DFT results

1. Ru0.75Ir0.25O2 [P4_2/mnm], randomly substituted solid solution: r2SCAN mean nearest neighbour distances (Ru–O) 1.97 Å, mean nearest neighbour distances (Ir–O) 1.98 Å
2. CoAl0.5Ga0.5 [Pm-3m], random alloy: r2SCAN mean nearest neighbour distances (Co–Al) 2.46 Å, mean nearest neighbour distances (Co–Ga) 2.46 Å